According to DFT-r2SCAN, A15 Nb3Si has a field gradient Vzz (Nb) of 12.2 ×10²¹ V/m², a field gradient's asymmetry (Nb) of 0.00, a quadrupole coupling size (Nb) of 94.2 MHz, a highest NQR line (Nb) of 15.7 MHz and a field gradient Vzz (Si) of 0.00 ×10²¹ V/m².

According to DFT-r2SCAN, Au5 Mn1 Pd2 [Pbam] has a field gradient Vzz (Mn) of 1.32 ×10²¹ V/m², a field gradient's asymmetry (Mn) of 0.24, a quadrupole coupling size (Mn) of 10.5 MHz, a highest NQR line (Mn) of 3.13 MHz, a field gradient Vzz (Pd) of -2.36 ×10²¹ V/m² and a field gradient's asymmetry (Pd) of 0.02.

According to DFT-HSE06, Zn3MnS4 [P3m1] has a computed band gap of 3.40 eV.

At the DFT-r2SCAN level, AuCu4In2Sn [Pmm2] shows a density of 9.183 g/cm³, a mean distance to the nearest neighbour of 2.562 Å, a lattice constant a of 4.181 Å, a lattice constant b of 4.951 Å, a lattice constant c of 6.985 Å and a mean distance from Sn to its 6 nearest neighbours of 2.684 Å.

At the r2SCAN+D3(BJ) level, Bi3 Cl4 Sc1 Se4 [Cm] shows a mean distance from Bi to its 6 nearest neighbours of 2.882 Å and a mean distance from Sc to its 6 nearest neighbours of 2.652 Å.

According to r2SCAN+U+rVV10, vanadium tetrafluoride [Cmmm] has a computed band gap of 2.13 eV.

At the DFT-PBEsol level, Be1 Cu2 S4 Si1 [I-42m] (under biaxial strain of +2% in the (100) plane) shows a lowest optical phonon at the zone centre (negative if imaginary) of 105.2 cm⁻¹, a mean electronic relative permittivity of 7.515 and a long-wavelength refractive index (mean over directions) of 2.741.

At the r2SCAN+rVV10 with HSE06 band edges level, the rhombohedral Bi(01-15)/matlockite-type BaHBr(001) interface (remark: this method failed a lab check: a barrier's change between two metals on one substrate) shows an electron barrier of 1.97 eV and a hole barrier of 2.11 eV.

At the r2SCAN+D3(BJ) level, S4 Se4 Ti1 W3 [P3m1] shows a volume of 19.5 Å³/atom.

According to r2SCAN+rVV10, Ag1 Cu1 In2 Se2 Te2 [C2] (temp. 300 K) has a lattice thermal conductivity within one 100 nm grain (a) of 1.2 W/(m K), a lattice thermal conductivity within one 100 nm grain (b) of 1.0 W/(m K) and a lattice thermal conductivity within one 100 nm grain (c) of 1.3 W/(m K).

According to DFT-HSE06, tin(IV) pyrophosphate [P6_3/m] has a computed least direct gap of 6.34 eV, a density of 3.49 g/cm³ and an energy above competing phases of -88 meV/atom.

At the DFT-r2SCAN level, CoRh2Ga8 [C2/m] shows a mean Bader basin volume (Co) of 13.5 Å³, a mean Bader basin volume (Rh) of 18.1 Å³ and a mean Bader basin volume (Ga) of 14.5 Å³.

At the DFT-HSE06 level, Ag1 Mg4 Pt3 Sb4 [P-43m] (remark: doubtful) shows a density of states within about 0.4 eV of the Fermi level of 0.315 states/eV per atom.

At the DFT-r2SCAN level, Ca1 Cs2 F6 Rb1 [Fm-3m] shows a magnetisation of 0.053 T and a spin polarisation at Fermi level of -100 %.

At the DFT-r2SCAN level, Sc2MgCo5B2 [P4/mbm] shows a field gradient Vzz (Sc) of 3.22 ×10²¹ V/m², a field gradient's asymmetry (Sc) of 0.48, a quadrupole coupling size (Sc) of 17.2 MHz, a highest NQR line (Sc) of 3.59 MHz, a field gradient Vzz (Mg) of 0.19 ×10²¹ V/m² and a field gradient's asymmetry (Mg) of 0.35.

According to r2SCAN+rVV10, Ca(OH)2 [P-3m1] has an electron density of states mass of 0.50 m_e, an effective density of conduction states at 300 K of 8.7e+18 per cm³, a distance to the next conduction band of 3.16 eV, a hole mass of 2.0 m_e, a hole density of states mass of 4.7 m_e and an effective density of valence states at 300 K of 2.6e+20 per cm³.

According to r2SCAN+SOC, the (110) Co3 Pt5 surface [P4/mmm] (3.8 Å slab) has a magnetic moment of 1.08 μB/atom.

According to DFT-r2SCAN, Ga1 Si1 V6 [Amm2] has an elastic constant (C11) of 333 GPa, an elastic constant (C12) of 131 GPa, an elastic constant (C13) of 71.3 GPa, an elastic constant (C22) of 278 GPa, an elastic constant (C23) of 111 GPa and an elastic constant (C33) of 324 GPa.

According to r2SCANh, sodium ditungstate [Cmce] has a formation energy of -2.31 eV/atom. Experiment gives Na2W2O7 (Cmce) a formation enthalpy of -2.341 eV/atom.

At the r2SCAN+U level, F6 Mo1 W1 [R-3] (temp. 600 K) shows a lattice thermal conductivity (a) of 2.7 W/(m K), a lattice thermal conductivity (b) of 2.7 W/(m K) and a lattice thermal conductivity (c) of 4.2 W/(m K).

According to HSE06 + spin-orbit coupling, electron transport in Al1 F1 O4 S1 [C2/c] has a highest power factor over relaxation time (300 K) of 3.0 ×10¹⁰ W/(m K² s), a highest power factor over relaxation time (600 K) of 8.3 ×10¹⁰ W/(m K² s) and a highest power factor over relaxation time (900 K) of 15 ×10¹⁰ W/(m K² s).

At the r2SCAN+D3(BJ) level, Ga5 In3 S3 Se5 [P3m1] (under biaxial strain of +0.75% in the (0001) plane) shows an energy relative to the unstrained cell of 0.992 meV/atom and a mean in-plane stress, positive in tension of 0.832 GPa.

According to DFT-r2SCAN, Au1 Ti1 V1 [P4/nmm] has a resistivity times mean free path along worst axis of 25.2 ×10⁻¹⁶ Ω m².

At the DFT-r2SCAN level, Bi1 La1 O3 [P2_1/m] shows a mean Bader charge (La) of 2.16 e, a mean Bader charge (Bi) of 1.77 e and a mean Bader charge (O) of -1.31 e.

At the DFT-HSE06 level, Fr3WH7 [Fmm2] shows a computed least direct gap of 2.45 eV.

At the r2SCAN+rVV10 level, PtH14C10O4 [P-1] shows a hole mass (at 4° from a) of 0.94 m_e and a hole mass (at 4° from the normal to the ac plane) of 9.9 m_e.

At the DFT-r2SCAN level, Li3VSe2Te2 [Cmm2] shows a lowest optical phonon at the zone centre (negative if imaginary) of 34.38 cm⁻¹.

According to DFT-r2SCAN, Fr4 O17 Pa3 Si4 [C2/m] has a magnetisation of 0.023 T and a spin polarisation at Fermi level of 100 %.

According to r2SCAN+U, Bi4 Fe3 Mn1 O12 [P1] has an elastic constant (C45) of -1.4 GPa, an elastic constant (C46) of 0.7 GPa and an elastic constant (C56) of 16.2 GPa.

According to DFT-HSE06, the (11-20) Co1 Ir3 surface [P-6m2] (8.1 Å slab) has a magnetic moment of 0.70 μB/atom.

According to DFT-r2SCAN, scandium trifluoride [R-3c] has an electronic permittivity of 2.15, an ionic permittivity of 5.35, a refractive index of 1.47, a birefringence of 0.003, a reflectance below the gap of 0.036 and an electronic polarisability of 4.22 Å³ per formula unit. Experiment gives ScF3 (Pm-3m) a refractive index of 1.401 (at 589 nm).

According to DFT-r2SCAN, NbO(AsO4) [Pnma] has an electron density of states mass of 3.4 m_e, an effective density of conduction states at 300 K of 1.6e+20 per cm³, a distance to the next conduction band of 0.00 eV, a hole mass of 2.8 m_e, a hole density of states mass of 7.3 m_e and an effective density of valence states at 300 K of 4.9e+20 per cm³.